{"formula": "CoLaNi", "sg": "P-6m2", "xc": "r²SCAN", "Im ε_inter at ħω = 0.5 eV": 51, "Im ε_inter at ħω = 0.75 eV": 56, "Im ε_inter at ħω = 1 eV": 47, "Im ε_inter at ħω = 1.25 eV": 40, "Im ε_inter at ħω = 1.5 eV": 33, "Im ε_inter at ħω = 2 eV": 28}
{"formula": "Ti4MnRu3", "sg": "P4/mmm", "xc": "r²SCAN", "average QTAIM atomic volume of Ti [Å^3]": 9.6, "average QTAIM atomic volume of Mn [Å^3]": 17.0, "average QTAIM atomic volume of Ru [Å^3]": 19.9}
{"formula": "ordered GeTe0.5S0.5", "sg": "P2_1/m", "xc": "HSE06 + spin-orbit coupling", "thermoelectric power of the undoped crystal at 600 K [uV/K]": 224, "thermoelectric power of the undoped crystal at 900 K [uV/K]": 162}
{"formula": "Bi2ClErO4", "sg": "P4/mmm", "case": "at a temperature of 300 K", "xc": "r²SCAN", "median speed of the phonons responsible for heat conduction along the easiest heat-flow direction [km/s]": 2.0, "κ-weighted median phonon lifetime for transport along the most conductive direction [ps]": 11}
{"formula": "GaRh2Sc2", "sg": "Immm", "xc": "r²SCAN", "plasma energy [eV]": 4.00, "root mean square (RMS) electron velocity on the Fermi surface [×10⁵ m/s]": 4.47, "ρλ [×10⁻¹⁶ Ω m²]": 15.2, "minimum plasma frequency [eV]": 2.88, "Drude plasma energy (maximum over directions) [eV]": 5.37, "product of resistivity and electron mean free path along the most favourable axis [×10⁻¹⁶ Ω m²]": 9.42}
{"formula": "ordered PbS0.2Se0.8", "sg": "R3m", "xc": "HISS", "volume [Å^3/atom]": 37}
{"formula": "Al3La4Si", "sg": "Pmm2", "xc": "r²SCAN", "density of states at the Fermi level [per eV per atom]": 0.70}
{"formula": "Bi4SnS7", "sg": "P-3m1", "xc": "HSE06 + spin-orbit coupling", "σaa/τ at zero doping and T = 300 K [×10¹⁸ per Ω m s]": 0.00037, "σaa/τ at zero doping and T = 600 K [×10¹⁸ per Ω m s]": 0.12, "σaa/τ at zero doping and T = 900 K [×10¹⁸ per Ω m s]": 0.90}
{"formula": "Ga2O3(0001) [R-3c] with a TaNi3(001) [Pmmn] overlayer", "xc": "r²SCAN+rVV10", "remark": "this method failed a lab check: work of separation", "work of separation [J m⁻²]": 1.95}
{"formula": "Ni3SiV2", "sg": "P6_3/mmc", "xc": "r²SCAN", "bulk modulus [GPa]": 216}
{"formula": "Gd2NiPtO6", "sg": "P21/c", "xc": "r²SCAN+U", "magnetic moment at the Ni site [μ_B]": 1.66, "magnetic moment at the Pt site [μ_B]": 0.05}
{"formula": "CoTi2WN5", "sg": "Cmme", "xc": "r²SCAN", "crystallographic density Dx [g/cm3]": 5.86, "cohesive energy [eV atom⁻¹]": 5.93, "total density of states (TDOS) at EF [per eV per atom]": 0.13}
{"formula": "AcB3H12", "sg": "Fm-3c", "xc": "r²SCAN", "effective mass of electrons [m0]": 0.78}
{"formula": "BiGa2Sb", "sg": "I-42d", "xc": "r²SCAN+rVV10", "net spin moment [μB/atom]": 0.0}
{"formula": "LaAgF4", "sg": "P4/mmm", "xc": "r²SCAN", "Pugh's ratio B/G": 3.11, "P-wave velocity VP [km/s]": 4.35, "shear wave velocity [km/s]": 2.06, "average speed of sound [km/s]": 2.32, "Debye temp. [K]": 275, "glass limit of κ_lat [W/mK]": 0.74}
{"formula": "AlCo4Zr", "sg": "F-43m", "xc": "r²SCAN + spin-orbit coupling", "Zr orbital moment for magnetization along the a axis [μ_B]": -0.013, "Co orbital moment for magnetization along the a axis [μ_B]": 0.073}
{"formula": "AlCo2Mn", "sg": "P4/mmm", "xc": "MACE-MPA-0 (machine-learned potential)", "volume [Å^3/atom]": 12}
{"formula": "Sr2Ga7Si", "sg": "P-4m2", "xc": "r²SCAN", "volume-normalized absorption cross section of a small nanosphere in water (400–700 nm) [μm²/μm³]": 11, "volume-normalized absorption cross section of a small nanosphere in water (700–1350 nm) [μm²/μm³]": 3.8}
{"formula": "CuSe6V3", "sg": "P-1", "case": "double counting: fixed, bands: r2scan, kelvin: 600", "xc": "r²SCAN+DMFT at 600 K with a fixed double counting, paramagnetic", "calculated paramagnetic-phase band gap from dynamical mean-field theory [eV]": 0.0, "maximum persistent local moment μ_loc (one Cartesian component, paramagnetic DMFT) [μ_B]": 1.26, "largest instantaneous local magnetic moment along one axis from DMFT [μ_B]": 2.13}
{"formula": "Fe4GeO8", "sg": "C2/m", "xc": "r²SCAN+U", "hull distance [meV per atom]": 58, "crystallographic density Dx [g/cm3]": 4.75}
{"formula": "GeO4Ti", "sg": "P2_1/c", "xc": "r²SCAN", "RMS atomic displacement (Ti, a axis, 298 K) [angstrom]": 0.075, "rms displacement of Ti along the b axis at 298 K [angstrom]": 0.083, "u_rms,∥c(Ti, 298 K) [angstrom]": 0.079, "RMS atomic displacement (Ge, a axis, 298 K) [angstrom]": 0.056, "rms displacement of Ge along the b axis at 298 K [angstrom]": 0.061, "u_rms,∥c(Ge, 298 K) [angstrom]": 0.059}
{"formula": "C8H6I2N2", "sg": "Pca2_1", "xc": "r²SCAN+rVV10", "effective mass of electrons [m0]": 1.47}
{"formula": "ordered In0.5Ga0.5S0.5Se0.5", "sg": "P3m1", "case": "isolated sheet, 4-layer-thick film", "xc": "rVV10", "remark": "doubtful: the gap is so narrow that the bands may be inverted", "hole effective mass (harmonic mean over directions) [m0]": 1.315}
{"formula": "Dy2O3(110) [Ia-3] with a Lu2O3(110) [Ia-3] overlayer", "xc": "r²SCAN+rVV10", "work of separation [J m⁻²]": 3.27, "minimum interfacial distance [angstrom]": 2.17, "interfacial dipole energy [eV]": 0.480}
{"formula": "C7H6N2O2S", "sg": "Pna2_1", "xc": "r²SCAN+rVV10 shifted to the HSE06 gap", "zero-frequency electronic refractive index": 1.87, "ion-clamped dielectric constant": 3.50, "index of refraction n for 589 nm light": 1.97, "birefringence Δn at long wavelengths": 0.115, "Δn at 589 nm": 0.117, "direct-transition absorption onset at α = 1 × 10⁴ cm⁻¹ [eV]": 2.66}
{"formula": "SrCa3Ge2O8", "sg": "Pm", "xc": "r²SCAN", "effective mass of electrons [m0]": 0.40}
{"formula": "Cl12Cs3Eu4", "sg": "Im-3", "xc": "r²SCAN+rVV10", "average QTAIM atomic volume of Cs [Å^3]": 39.9, "average QTAIM atomic volume of Eu [Å^3]": 19.2, "average QTAIM atomic volume of Cl [Å^3]": 35.6}
{"formula": "BiSbSi2O7", "sg": "C2", "xc": "PBEsol", "calculated lowest direct band-gap energy E_dir [eV]": 2.125}
{"formula": "KLuO8S2", "sg": "R-3", "xc": "r²SCAN", "volume [Å^3/atom]": 14}
{"formula": "Cl2Na2O5Pa2", "sg": "I4/mmm", "xc": "r²SCAN", "m*_DOS (electrons) [m0]": 7.7, "conduction band effective density of states Nc at 300 K [cm^-3]": 5.3e+20, "energy separation between the two lowest conduction bands [eV]": 0.07, "effective hole mass [m0]": 0.97, "mh* (DOS) [m0]": 3.1, "VB effective density of states at 300 K [cm^-3]": 1.3e+20}
{"formula": "CuSb4U2", "sg": "P-4m2", "xc": "r²SCAN", "calculated VBM–CBM gap [eV]": 0.0}
{"formula": "AsN2S2Y6", "sg": "C2/m", "xc": "r²SCAN", "Y 4d partial density of states at the Fermi level per eV per Y atom": 0.59, "As 4s partial density of states at the Fermi level per eV per As atom": 0.002, "As 4p partial density of states at the Fermi level per eV per As atom": 0.083, "N 2p partial density of states at the Fermi level per eV per N atom": 0.086, "S 3p partial density of states at the Fermi level per eV per S atom": 0.054}